Computed values

[DFT-r2SCAN] Mg5Ni9P7 [P-6]: hyperbolic window width = 0.00 eV, mean imaginary part of the interband dielectric function from 800 to 2500 nm = 34
[DFT-r2SCAN] Ba2RhIrIn4 [Amm2]: hyperbolic window width = 0.00 eV, mean imaginary part of the interband dielectric function from 800 to 2500 nm = 31
[r2SCAN+rVV10] SnBi [I-4m2]: hyperbolic window width = 0.00 eV, mean imaginary part of the interband dielectric function from 800 to 2500 nm = 56
[DFT-r2SCAN] LaHf5 [P-62m]: hyperbolic window width = 0.00 eV, mean imaginary part of the interband dielectric function from 800 to 2500 nm = 54
[DFT-r2SCAN] Sr2NiIr3Ga4 [P-4m2]: hyperbolic window width = 0.00 eV, mean imaginary part of the interband dielectric function from 800 to 2500 nm = 42
[DFT-r2SCAN] Ti2W3Si4 [P21/c]: hyperbolic window width = 0.00 eV, mean imaginary part of the interband dielectric function from 800 to 2500 nm = 51
[DFT-r2SCAN] SrPdCuSb2 [P4/nmm]: hyperbolic window width = 0.00 eV, mean imaginary part of the interband dielectric function from 800 to 2500 nm = 25
[DFT-r2SCAN] EuMgPb2 [P4/mmm]: hyperbolic window width = 0.00 eV, mean imaginary part of the interband dielectric function from 800 to 2500 nm = 58
[DFT-r2SCAN] PdAg6Zn10 [P-31m]: hyperbolic window width = 0.00 eV, mean imaginary part of the interband dielectric function from 800 to 2500 nm = 50
[DFT-r2SCAN] RuIrO4 [Cmmm]: hyperbolic window width = 0.00 eV, mean imaginary part of the interband dielectric function from 800 to 2500 nm = 24
[DFT-r2SCAN] La3Hf2N6 [I4/mmm]: hyperbolic window width = 0.51 eV, mean imaginary part of the interband dielectric function from 800 to 2500 nm = 1.8